## KTaO₃ (potassium tantalum oxide) [Cmmm]
GGA-PBEsol results
unit cell volume (Z = 4): 267.0 Å³
volume per atom: 13.35 Å³

## CuGa₃Sb₂Te₂ [P-4m2]
r2SCAN meta-GGA results
unit cell volume (8 atoms): 224.9 Å³

## Hf5ZrGa3N3 [Cm]
r2SCAN meta-GGA results
unit cell volume: 373.1 Å³
number of atoms in the cell: 24

## HfNbSi₄ [Amm2]
GGA-PBEsol results
unit cell volume (12 atoms): 183.2 Å³

## hexagonal chromium disilicide
GGA-PBE results
unit cell volume (9 atoms): 106.9 Å³

## ScB₂C₂ [P4/mbm]
r2SCAN meta-GGA results
unit cell volume (10 atoms): 90.70 Å³

## Mg₂Ir₃Ga₂ [R-3m]
r2SCAN meta-GGA results
unit cell volume (hexagonal axes): 332.2 Å³
number of formula units Z: 3

## Sr₂TiTaO₆ [P4/mmm]
r2SCAN meta-GGA results
unit cell volume: 126.5 Å³
number of formula units Z: 1